When α-FeSi2 on H-terminated diamond(001) is calculated with r²SCAN, the interfacial energy per unit area (γ$_{int}$) is 3.16 J m-2.
When the Mo$_{5}$Si$_{3}$/Ge(110) contact is calculated with r²SCAN, the interfacial energy per unit area (γ$_{int}$) is 1.43 J m-2.
When the Ta$_{3}$B$_{4}$/SiGe(001) contact is calculated with r²SCAN, the interfacial energy per unit area (γ$_{int}$) is 1.62 J m-2.
We ran r²SCAN on the NiSi/Si(111) contact, with Al segregation and found that its interfacial energy per unit area (γ$_{int}$) is 1.04 J m-2.
When the NiSb/3C-SiC(001) contact is calculated with r²SCAN, the interfacial energy per unit area (γ$_{int}$) is 1.74 J m-2.
When HfMo2 on H-terminated diamond(001) is calculated with r²SCAN, the interfacial energy per unit area (γ$_{int}$) is 2.81 J m-2.
We ran r²SCAN on V5Si3 on Ge(001) and found that its interfacial energy per unit area (γ$_{int}$) is 1.53 J m-2.
When TiN on CdS(10-10) is calculated with r²SCAN, the interfacial energy per unit area (γ$_{int}$) is 0.66 J m-2.
We ran r²SCAN on the CuGa$_{2}$/Ge(111) contact and found that its interfacial energy per unit area (γ$_{int}$) is 0.64 J m-2.
We ran r²SCAN on the Gd$_{5}$Si$_{3}$/Si(001) contact, with Sb segregation and found that its interfacial energy per unit area (γ$_{int}$) is 0.00 J m-2.
We ran r²SCAN on PtSi on BeTe(001) and found that its interfacial energy per unit area (γ$_{int}$) is 0.99 J m-2.
We ran r²SCAN on the WSi$_{2}$/Si(001) contact, with B segregation and found that its interfacial energy per unit area (γ$_{int}$) is 1.69 J m-2.
When the ScRh$_{3}$/β-Ga$_{2}$O$_{3}$(100) contact is calculated with r²SCAN, the interfacial energy per unit area (γ$_{int}$) is -0.80 J m-2.
When the Li/GaSb(001) contact is calculated with r²SCAN, the interfacial energy per unit area (γ$_{int}$) is -2.93 J m-2.
When the MgPd/AlGaN$_{2}$(0001) contact is calculated with r²SCAN, the interfacial energy per unit area (γ$_{int}$) is 1.50 J m-2.
When In on CdS(10-10) is calculated with r²SCAN, the interfacial energy per unit area (γ$_{int}$) is -0.110 J m-2.